According to r²SCAN, Nb1 O6 Pu1 (R-3, No. 148) has an abs(m_spin) on Pu (SOC) of 1.07 μ_B.

According to r²SCAN, As1 C2 Ge1 Hf4 (P-6m2, No. 187) has a real permittivity ε′ at 633 nm of -1.2 and an imaginary part of the dielectric function at 633 nm of 18.

According to r²SCAN, RbNdSi(CN2)4 (I-4) (remark: 4f levels left out) has a theoretical band-gap energy of 4.62 eV.

According to r²SCAN, Zr3Co2 (C2/m) has a density ρ of 7.24 g/cm³.

According to r²SCAN shifted to the HSE06 gap, Al1 Cu2 Ga1 Se4 (I-42m, No. 121) has a theoretical absorption onset energy minus bandgap of 0.04 eV, an E_onset (direct absorption, α = 10/μm) of 2.51 eV, an absorption coefficient at 589 nm from direct transitions of 4.8 per μm and a limiting efficiency of a 0.5-micrometre-thick solar cell based on the direct absorption spectrum of 30.9 %.

According to HSE, Al on Si's site next to interstitial Na in diamond cubic Si (Fd-3m) has an association energy (Fermi level at the valence band maximum, isolated defects minus complex) of 0.62 eV, an association energy (Fermi level in the middle of the gap, isolated defects minus complex) of 0.62 eV, an association energy (Fermi level at the conduction band minimum, isolated defects minus complex) of 0.62 eV and an association energy (neutral defects, isolated defects minus complex) of 1.76 eV.

At the r²SCAN+rVV10 with HSE06 band edges level, the O vacancy in As1 O2 (Pnma, No. 62) (4c site (0.41, 0.25, 0.44), most favorable growth conditions for this defect) (remark: further charges may be stable; From another starting structure this defect rearranged the whole cell, so a lower form exists, its energies are upper limits, and its levels may be wrong) shows a formation energy at the VBM for charge state 0 of 0.33 eV.

At the r²SCAN level, La4 Mo2 O11 (P42/n, No. 86) shows a bulk modulus B_0 of 132 GPa.

At the HSE06+D3 level, a nanosheet of B7 N4 P3 (Cm, No. 8) (2 ML) shows a cleaving energy of 0.28 J m-2.

According to r²SCAN + SOC, holes in the valence band of Lu4 O9 Sr3 (R3, No. 146) (remark: The holes are so heavy that they may hop rather than move in bands, which the calculation assumes) has a Seebeck coefficient at 300 K and a carrier concentration of 1e+18 cm⁻³ of 708 μV/K, a Seebeck coefficient at 300 K and a carrier concentration of 1e+19 cm⁻³ of 510 μV/K, a Seebeck coefficient at 300 K and a carrier concentration of 1e+20 cm⁻³ of 316 μV/K and a Seebeck coefficient at 300 K and a carrier concentration of 1e+21 cm⁻³ of 141 μV/K.

At the r²SCAN level, Ba3Dy2O5Cl2 (I4/mmm) (remark: 4f levels left out) shows a hull distance of 0.0 meV per atom and a density ρ of 6.05 g/cm³.

At the r²SCAN level, monoclinic Rb2KInF6 shows an electron DOS mass m_de of 0.58 m_0, a 300 K effective density of conduction-band states N_C of 1.1e+19 cm^-3, an E_CB2 − E_CB1 of 1.23 eV, a m_h* of 7.9 m_0, a hole density-of-states effective mass of 19 m_0 and a valence band effective density of states N_v at 300 K of 2.1e+21 cm^-3.

According to HSE06 + SOC, n-type carriers in As1 B1 O5 Pb1 (P31, No. 144) has a Seebeck coefficient at 600 K and a carrier concentration of 1e+18 cm⁻³ of -663 μV/K, a Seebeck coefficient at 600 K and a carrier concentration of 1e+19 cm⁻³ of -465 μV/K, a Seebeck coefficient at 600 K and a carrier concentration of 1e+20 cm⁻³ of -269 μV/K and a Seebeck coefficient at 600 K and a carrier concentration of 1e+21 cm⁻³ of -90 μV/K.

According to r²SCAN, Mg8 N6 Zn1 (P63/mcm, No. 193) has a 3d orbital population per Zn atom (occupied states) of 9.9, an occupied Zn 3d band centre relative to the VBM of -5.65 eV, a 2p orbital population per N atom (occupied states) of 5.0 and an occupied N 2p band centre relative to the VBM of -2.06 eV.

At the r²SCAN+rVV10 level, Ag1 Pd2 Sc3 (P4/mmm, No. 123) shows a V/N of 18.3 Å3/atom.

At the r²SCAN+rVV10 level, Au2 F8 Pt1 (P-1, No. 2) shows a ratio of bulk to shear moduli (K/G) of 2.35, a longitudinal elastic wave velocity (v_l) of 2.96 km/s, a sound velocity v_T (shear mode) of 1.54 km/s, an average acoustic velocity of 1.73 km/s, a Debye temperature θ_D of 214 K and a κ_ph,min of 0.59 W/m·K.

According to r²SCAN+rVV10, C6H17Cl3GeO2P2 (P-1, No. 2) has an average electron effective mass of 6.80 m_0.

According to r²SCAN, In2 S6 Ta3 (R32, No. 155) has a CIELAB lightness of 62, a CIE 1976 a* coordinate of 7, a yellowness (b*) of -11 and a C* (CIELAB color) of 13.

At the PET-MAD-S 1.6 (machine-learned potential) level, TiVAlN (P-6m2) shows a lowest zone-center optical phonon frequency (negative if imaginary) of 101.9 cm-1.

At the r²SCAN+rVV10 level, a Mo0.5W0.5Se2/WS2 heterobilayer shows a binding energy between the layers of 17.6 meV/Å^2, a van der Waals gap of 3.48 angstrom and an interface dipole energy of -0.0197 eV.

According to r²SCAN with HSE06 band edges, a C dopant on a Ta site in anosovite-type Ta3N5 (8f (0, 0.13, 0.56), at equilibrium with the competing phases the host would decompose into) has a formation energy at the VBM for charge state +3 of 2.48 eV, a formation energy at the VBM for charge state +2 of 4.22 eV, a formation energy at the VBM for charge state +1 of 4.97 eV and a formation energy at the VBM for charge state -1 of 5.95 eV.

At the PET-OMAD-S (machine-learned potential) level, Ag1 Au1 In4 (P2/m, No. 10) (using the AuAgSn4 cell parameters) shows a lowest zone-center optical phonon frequency (negative if imaginary) of 41.67 cm-1.

At the r²SCAN level, orthorhombic NiGe (Pnma) shows a ΔH_f of -0.26 eV per atom.

According to HSE, K1 Na1 O6 Ta2 (Fm-3m, No. 225) has a V/N of 12.5 Å3/atom.